Compound	Space group	Functional	Result
PdAu5Cu4	Cmmm	r2SCAN+D3(BJ)	conventional cell volume 291.5 Å³; number of formula units Z 2; volume per atom 14.58 Å³
orthorhombic Ru3CoNi8	Pmmm	PBEsol	cell volume V (Z = 1) 133.7 Å³; volume per atom 11.14 Å³
tetragonal Ta8CoTe	P4/nmm	r2SCAN+rVV10	conventional cell volume (Z = 2) 368.4 Å³; volume per atom 18.42 Å³
monoclinic Ca2Ir2Al7Cd	P2/m	PBEsol	cell volume V (Z = 1) 228.5 Å³